Computed values

crystal & symmetry & theory & result \\
\hline
ordered Hf₀.₈Zr₀.₂N & I4/mmm, no. 139 & PET-MAD-S 1.6 (machine-learned potential) & conventional cell volume (20 atoms) 234.6 Å³ \\
SrAu₂O₂ & I4₁/amd, no. 141 & PBEsol & conventional cell volume (Z = 4) 341.5 Å³ \\
Mg₅ZnO₆ & P31m, no. 157 & rigid-ion Morse (force field) & conventional cell volume (Z = 1) 143.9 Å³ \\
defect stannite HgIn₂Te₄ & - & optB86b-vdW & conventional cell volume (Z = 2) 492.4 Å³ \\